Simulation summary

compound & symmetry & system & theory & contrast of the reflectance between polarisations at 555 nm [points] \\
\hline
K$_2$GeH$_2$ & P$\bar{1}$ & wavelength: 555, thickness: 200 & r2SCAN & 9 \\